Calculations on Cd5ZnS2Te4 in P3m1 with DFT-PBEsol yield a bulk modulus of 47 GPa. With r2SCAN+rVV10, we obtain for warwickite MgGaO₄B a bulk modulus of 168 GPa. Calculations on Fe2PdSb6 in Pnnm with r2SCAN+rVV10 yield a bulk modulus of 94 GPa. With DFT-r2SCAN, we obtain for orthorhombic Ga₄Mg₄La₃ in #71 a bulk modulus of 56 GPa.